We ran MACE-MPA-0 (machine-learned potential) on Pd12AuSn3 (P4/mmm) and found that its cell volume V is 264.7 Å³, its number of atoms in the cell is 16 and its volume per atom is 16.54 Å³. We ran DFT-r2SCAN on ordered Ti2Mo0.5W0.5C2 (Pm, #6) and found that its cell volume V is 116.1 Å³ and its number of atoms in the cell is 10. When PtSnSb2 (P-1) is calculated with r²SCAN+rVV10, the cell volume V (Z = 4) is 413.0 Å³. When Mg3Cd3S2Te4 (P3m1, #156) is calculated with DFT-r2SCAN, the cell volume V (12 atoms) is 369.2 Å³ and the volume per atom is 30.77 Å³. We ran DFT-PBEsol on SrAg4PBi (R3m, #160) and found that its cell volume V (hexagonal axes) is 449.6 Å³, its number of formula units Z is 3 and its volume per atom is 21.41 Å³. When Cu12Bi11GdCaSr11S36 (Pm, #6) is calculated with DFT-r2SCAN, the cell volume V (72 atoms) is 1602 Å³. We ran DFT-PBE on ordered Sn0.25Si0.75O2 (C2, #5) and found that its cell volume V (24 atoms) is 392.5 Å³. We ran r²SCAN+D3 on BaN6 (P21/m, #11) and found that its cell volume V (14 atoms) is 224.6 Å³. When ordered Cd0.4Zn0.6In0.2Ga0.8AsS (Pm, #6) is calculated with DFT-r2SCAN, the cell volume V (20 atoms) is 455.4 Å³. When Ga4NiKAs2 (R-3m, #166) is calculated with DFT-PBEsol, the cell volume V (hexagonal axes, Z = 3) is 484.8 Å³ and the volume per atom is 20.20 Å³. We ran PET-OMat-S (machine-learned potential) on TiCaCl5 (C2/c, #15) and found that its cell volume V is 766.8 Å³ and its number of atoms in the cell is 28. We ran DFT-PBEsol on Sn2TiZrHf4 (I4/mmm, #139) and found that its cell volume V is 327.8 Å³ and its number of formula units Z is 2.